VMo2 in Cmcm was studied in PBEsol, where its unit cell volume (Z = 4) equals 173.7 Å³. Within r2SCAN+rVV10, PaSr2Na3Se6 in C2/m is found to have a unit cell volume of 657.4 Å³ and a number of atoms in the cell of 24. Within r²SCAN, V8Ti3ZrN4 in I4mm is found to have a unit cell volume of 386.1 Å³ and a number of atoms in the cell of 32. Within PBEsol, AlGaTi4N2 in P-6m2 is found to have a unit cell volume of 102.1 Å³ and a number of formula units Z of 1. Within PET-OMAD-S (machine-learned potential), In3Cu2 in P-3m1 is found to have a unit cell volume (Z = 1) of 94.61 Å³. Within r²SCAN, AlCoRuTa in P4mm is found to have a unit cell volume of 55.12 Å³ and a number of formula units Z of 1. HfSiO4 in Cmcm was studied in PBE, where its unit cell volume equals 272.9 Å³ and its number of atoms in the cell equals 24. LN-type zinc metatitanate was studied in MACE-MPA-0 (machine-learned potential), where its unit cell volume (hexagonal axes, 30 atoms) equals 319.9 Å³.